Calculated properties

Ba₂NiAlN₃ (P2₁/c) was studied in r2SCAN+rVV10, where its volume of the unit cell (28 atoms) equals 507.1 Å³.
K₂WBr₆ (Fm3̄m) was studied in GGA-PBE, where its volume of the unit cell (Z = 4) equals 1172 Å³ and its volume per atom equals 32.56 Å³.
Within PET-OMAD-S+D3(BJ) (machine-learned potential), ZrMoTeO8 (P3m1) is found to have a volume of the unit cell (11 atoms) of 182.0 Å³.
Within r²SCAN, Li₄UO₅ (I4/m) is found to have a volume of the unit cell of 198.8 Å³ and a number of formula units Z of 2.
Within r²SCAN, Cs₂RaNb₂O₇ (C2/m) is found to have a volume of the unit cell of 408.5 Å³, a number of atoms in the cell of 24 and a volume per atom of 17.02 Å³.
Y₁₆WMo₁₅O₄₈ (P1̄) was studied in r2SCAN+U, where its volume of the unit cell equals 989.6 Å³ and its number of formula units Z equals 1.
Within r²SCAN, FrDy₂AlO₅ (R32) is found to have a volume of the unit cell (hexagonal axes) of 3372 Å³ and a number of formula units Z of 24.
Lu₆AlGaN₂ (Fm3̄m) was studied in r²SCAN, where its volume of the unit cell equals 775.4 Å³ and its number of formula units Z equals 4.